{"formula": "FeGaSbO6", "sg": "C2/c", "xc": "r²SCAN+U", "effective density of states for holes at T = 300 K [cm⁻³]": 1e+20, "ΔE to next VB (same spin) [eV]": 0.02, "energy offset to the valence-band maximum of the other spin channel [eV]": 0.06}
{"formula": "NiSc7Cl12", "sg": "R-3", "xc": "r2SCAN meta-GGA", "effective density of states for holes at T = 300 K [cm⁻³]": 2.3e+20, "ΔE to next VB (same spin) [eV]": 0.37, "energy offset to the valence-band maximum of the other spin channel [eV]": 0.44}